{"formula": "Ag₂B₂FeO₆", "sg": "P1̄, no. 2", "xc": "r²SCAN+U", "g(EF) [per eV per atom]": 0.13}
{"formula": "CrTi₂V₃", "sg": "R3̄m, no. 166", "xc": "r2SCAN meta-GGA", "g(EF) [per eV per atom]": 1.52}
{"formula": "Cd₄F₁₂K₃", "sg": "Im3̄, no. 204", "xc": "r2SCAN meta-GGA", "g(EF) [per eV per atom]": 0.33}
{"formula": "Cr₂MnTi", "sg": "F4̄3m, no. 216", "xc": "r2SCAN meta-GGA", "g(EF) [per eV per atom]": 0.78}
{"formula": "MnO₆TeTl", "sg": "P312, no. 149", "xc": "r2SCAN meta-GGA", "g(EF) [per eV per atom]": 0.22}
{"formula": "AlCTaZr", "sg": "P3̄m1, no. 164", "xc": "r2SCAN meta-GGA", "g(EF) [per eV per atom]": 0.32}
{"formula": "AuPt₈Sr₃", "sg": "R3m, no. 160", "xc": "r2SCAN meta-GGA", "g(EF) [per eV per atom]": 0.65}
{"formula": "MgAgAs-type PdSbYb", "xc": "r2SCAN meta-GGA", "g(EF) [per eV per atom]": 2.14}
{"formula": "MgPd₆Pt₅", "sg": "Cmmm, no. 65", "xc": "r2SCAN meta-GGA", "g(EF) [per eV per atom]": 1.22}
{"formula": "Y6Si5", "sg": "Ibam", "xc": "r2SCAN meta-GGA", "g(EF) [per eV per atom]": 0.49}
{"formula": "B₃Ir₃Pt", "sg": "R3̄, no. 148", "xc": "r2SCAN meta-GGA", "g(EF) [per eV per atom]": 0.26}
{"formula": "Mo3Mn3B8", "sg": "Pmm2", "xc": "r2SCAN meta-GGA", "g(EF) [per eV per atom]": 0.34}
{"formula": "B₂CrMn₅W₂", "sg": "P4/mbm, no. 127", "xc": "r2SCAN meta-GGA", "g(EF) [per eV per atom]": 0.57}
{"formula": "AlCaY", "sg": "P6₃/mmc, no. 194", "xc": "r2SCAN meta-GGA", "g(EF) [per eV per atom]": 0.21}
{"formula": "IrKO₆Pb₂", "sg": "Pnnm, no. 58", "xc": "r2SCAN meta-GGA", "g(EF) [per eV per atom]": 0.19}
{"formula": "CCo₆Mo₆", "sg": "Fd3̄m, no. 227", "xc": "r2SCAN meta-GGA", "g(EF) [per eV per atom]": 0.70}
{"formula": "Ca₅Mg₃", "sg": "I4/mcm, no. 140", "xc": "r2SCAN meta-GGA", "g(EF) [per eV per atom]": 0.90}
{"formula": "C₂Ta₃Zn", "sg": "P6₃/mmc, no. 194", "xc": "r2SCAN meta-GGA", "g(EF) [per eV per atom]": 0.38}
{"formula": "AgGa₃La", "sg": "I4mm, no. 107", "xc": "r2SCAN meta-GGA", "g(EF) [per eV per atom]": 0.31}
{"formula": "AlCu₃", "sg": "P6₃/mmc, no. 194", "xc": "r2SCAN meta-GGA", "g(EF) [per eV per atom]": 0.30}
{"formula": "BBi₃Ti₅", "sg": "P6₃/mcm, no. 193", "xc": "r2SCAN meta-GGA", "g(EF) [per eV per atom]": 0.36}
{"formula": "Hf₃Mn₂Rh", "sg": "P4/mmm, no. 123", "xc": "r2SCAN meta-GGA", "g(EF) [per eV per atom]": 0.65}
{"formula": "Sc₅Y₃", "sg": "Pmm2, no. 25", "xc": "r2SCAN meta-GGA", "g(EF) [per eV per atom]": 0.93}
{"formula": "Sr3IrN3", "sg": "P63/m", "xc": "r2SCAN meta-GGA", "g(EF) [per eV per atom]": 0.47}